At the r²SCAN level, LaPtGe [I41md] shows a number of electrons in occupied 5d states per La atom of 1.9, a band center ε_5d − EF of occupied La states of -2.62 eV, a number of electrons in occupied 4f states per La atom of 0.2, a band center ε_4f − EF of occupied La states of -1.86 eV, a number of electrons in occupied 5d states per Pt atom of 9.0 and a band center ε_5d − EF of occupied Pt states of -3.55 eV.